When Mg2ZnP2 [P3m1] is calculated with r2SCAN meta-GGA (remark: signs depend on the cell's orientation), the Pockels coefficient (r22) is -0.95 pm/V, the Pockels coefficient (r33) is -0.60 pm/V, the Pockels coefficient (r51) is -0.54 pm/V and the Pockels coefficient (r13) is 0.08 pm/V.
When ZnGaON [Pmc21] is calculated with r2SCAN meta-GGA (remark: signs depend on the cell's orientation), the Pockels coefficient (r13) is 3.72 pm/V, the Pockels coefficient (r51) is 2.91 pm/V, the Pockels coefficient (r33) is 1.48 pm/V, the Pockels coefficient (r23) is 0.87 pm/V and the Pockels coefficient (r42) is 0.52 pm/V.
We ran r2SCAN meta-GGA on orthorhombic ZrNbO4F [P222_1, No. 17] (remark: signs depend on the cell's orientation) and found that its Pockels coefficient (r63) is -4.00 pm/V, its Pockels coefficient (r52) is 0.53 pm/V and its Pockels coefficient (r41) is -0.43 pm/V.
When In2AlN3 [Cmc21] is calculated with r2SCAN meta-GGA (remark: signs depend on the cell's orientation), the Pockels coefficient (r33) is -2.01 pm/V, the Pockels coefficient (r13) is 1.27 pm/V, the Pockels coefficient (r51) is 0.75 pm/V, the Pockels coefficient (r23) is 0.74 pm/V and the Pockels coefficient (r42) is 0.33 pm/V.
We ran r2SCAN meta-GGA on Cu3TaTeS3 [R3m] (remark: signs depend on the cell's orientation) and found that its Pockels coefficient (r33) is -1.18 pm/V, its Pockels coefficient (r13) is 1.08 pm/V, its Pockels coefficient (r51) is 0.84 pm/V and its Pockels coefficient (r22) is 0.06 pm/V.
We ran r2SCAN and r2SCAN+rVV10 on orthorhombic Se [C222_1, No. 20] (remark: signs depend on the cell's orientation) and found that its Pockels coefficient (r63) is -3.86 pm/V, its Pockels coefficient (r41) is -3.06 pm/V and its Pockels coefficient (r52) is -2.83 pm/V.
When monoclinic C2H4AgN5O5 [Cc, No. 9] is calculated with r2SCAN and r2SCAN+rVV10 (remark: signs depend on the cell's orientation), the Pockels coefficient (r23) is 0.56 pm/V, the Pockels coefficient (r62) is 0.38 pm/V, the Pockels coefficient (r21) is -0.35 pm/V and the Pockels coefficient (r13) is -0.14 pm/V.
When triclinic InPSeS3 [P1, No. 1] is calculated with r2SCAN and r2SCAN+rVV10 (remark: signs depend on the cell's orientation), the Pockels coefficient (r52) is 4.83 pm/V, the Pockels coefficient (r41) is 4.74 pm/V, the Pockels coefficient (r63) is 4.44 pm/V, the Pockels coefficient (r13) is 4.23 pm/V, the Pockels coefficient (r23) is -4.21 pm/V and the Pockels coefficient (r51) is 4.19 pm/V.
When monoclinic CsTi3O(PO4)(P2O7)2 [Cm, No. 8] is calculated with r2SCAN meta-GGA (remark: signs depend on the cell's orientation), the Pockels coefficient (r11) is -4.70 pm/V, the Pockels coefficient (r21) is 3.34 pm/V, the Pockels coefficient (r42) is -2.99 pm/V, the Pockels coefficient (r62) is 2.77 pm/V, the Pockels coefficient (r23) is -1.07 pm/V and the Pockels coefficient (r51) is -1.00 pm/V.
We ran r2SCAN and r2SCAN+rVV10 on monoclinic CaGeTe2 [Pm, No. 6] (remark: signs depend on the cell's orientation) and found that its Pockels coefficient (r42) is 2.75 pm/V, its Pockels coefficient (r23) is -1.38 pm/V, its Pockels coefficient (r53) is -0.65 pm/V and its Pockels coefficient (r51) is -0.32 pm/V.